formula, symmetry, system, functional, result
CrPtZn2, Fm-3m, -, DFT (r2SCAN), energy above hull 0.0 meV/atom; cohesive energy 3.42 eV/atom; states at Fermi level 0.22 per eV per atom; unenhanced Sommerfeld coefficient 2.04 mJ/(mol K²); density 11.1 g/cm³; formation energy with spin-orbit coupling -0.378 eV/atom
ScNi2Pt2Au, Imm2, -, PBEsol+DMFT, electronic heat capacity coefficient γ 18.078 mJ/(mol K²)
CuGaAl, P4/nmm, -, DFT (r2SCAN), energy above hull 12 meV/atom; cohesive energy 3.60 eV/atom; states at Fermi level 0.28 per eV per atom; unenhanced Sommerfeld coefficient 1.98 mJ/(mol K²); density 5.65 g/cm³
Sr2SnN2, Cmce, -, DFT (r2SCAN), energy above hull 5 meV/atom; cohesive energy 3.99 eV/atom; states at Fermi level 0.05 per eV per atom; unenhanced Sommerfeld coefficient 0.55 mJ/(mol K²); density 5.30 g/cm³; formation energy with spin-orbit coupling -0.706 eV/atom
Sr4Ca3Zn2, C2/m, -, DFT (r2SCAN), energy above hull 42 meV/atom; cohesive energy 1.89 eV/atom; states at Fermi level 0.77 per eV per atom; unenhanced Sommerfeld coefficient 16.29 mJ/(mol K²); density 2.66 g/cm³
HfTi2As2, P4/mbm, -, DFT (r2SCAN), energy above hull 106 meV/atom; cohesive energy 5.23 eV/atom; states at Fermi level 0.44 per eV per atom; unenhanced Sommerfeld coefficient 5.20 mJ/(mol K²); density 8.34 g/cm³; formation energy with spin-orbit coupling -0.936 eV/atom
Ba2CoF6, Cmce, -, r2SCAN+U, isochoric heat capacity (50 K) 49.5 J/(mol K); isochoric heat capacity (100 K) 119.7 J/(mol K); isochoric heat capacity (200 K) 182.7 J/(mol K); isochoric heat capacity (298 K) 203.4 J/(mol K); isochoric heat capacity (600 K) 218.7 J/(mol K); isochoric heat capacity (1000 K) 222.3 J/(mol K)
sigma-phase Ta2Al, -, -, DFT (r2SCAN), vibrational entropy (50 K) 8.4 J/(mol K); vibrational entropy (100 K) 30.6 J/(mol K); vibrational entropy (200 K) 68.1 J/(mol K); vibrational entropy (298 K) 94.5 J/(mol K); vibrational entropy (600 K) 144.3 J/(mol K); vibrational entropy (1000 K) 182.1 J/(mol K)
Hf2CoN2, I4/mmm, "(001) surface, 17.4 Å film", PBEsol+DMFT, electronic heat capacity coefficient γ 7.805 mJ/(mol K²)
Pt5Cu2Sn, Pbam, -, DFT (r2SCAN), energy above hull 30 meV/atom; cohesive energy 5.19 eV/atom; states at Fermi level 0.62 per eV per atom; unenhanced Sommerfeld coefficient 11.68 mJ/(mol K²); density 16.91 g/cm³; formation energy with spin-orbit coupling -0.233 eV/atom
YHfSnN3, Pnma, -, "PET-MAD, harmonic, at constant volume, on a structure that the potential relaxed and DFT didn't", harmonic heat capacity at 298 K by a learned potential 121.2 J/(mol K)
Ca7Au3, P63mc, -, DFT (r2SCAN), energy above hull 2 meV/atom; cohesive energy 3.08 eV/atom; states at Fermi level 0.64 per eV per atom; unenhanced Sommerfeld coefficient 15.1 mJ/(mol K²); density 4.64 g/cm³; formation energy with spin-orbit coupling -0.601 eV/atom
MgFeSn2O6, P1, -, harmonic phonons in HSE06 (with PBEsol+U's Born charges), "vibrational entropy at 298 K by HSE06 179 J/(mol K); harmonic heat capacity at 298 K by HSE06 190 J/(mol K); ratio of the lowest phonon gap's upper edge to its lower (1 if there is no gap) by HSE06 1; highest phonon at Γ without the LO shift by HSE06 644 cm⁻¹; most imaginary phonon (negative, or 0 if there is none) by HSE06 0 cm⁻¹; lowest optical phonon at Γ (negative if imaginary) by HSE06 145 cm⁻¹"
PbIBr, Pnma, -, r2SCAN+rVV10, isochoric heat capacity (50 K) 51.3 J/(mol K); isochoric heat capacity (100 K) 67.2 J/(mol K); isochoric heat capacity (200 K) 72.9 J/(mol K); isochoric heat capacity (298 K) 73.8 J/(mol K); isochoric heat capacity (600 K) 74.7 J/(mol K); isochoric heat capacity (1000 K) 74.7 J/(mol K)
GdLuCu2Ge2, P3m1, -, DFT (r2SCAN), energy above hull 0.0 meV/atom; cohesive energy 4.70 eV/atom; states at Fermi level 0.15 per eV per atom; unenhanced Sommerfeld coefficient 2.10 mJ/(mol K²); density 9.03 g/cm³
NaErO2, R-3m, -, DFT (r2SCAN), isochoric heat capacity (50 K) 14.4 J/(mol K); isochoric heat capacity (100 K) 38.8 J/(mol K); isochoric heat capacity (200 K) 70.8 J/(mol K); isochoric heat capacity (298 K) 84.0 J/(mol K); isochoric heat capacity (600 K) 95.2 J/(mol K); isochoric heat capacity (1000 K) 98.0 J/(mol K)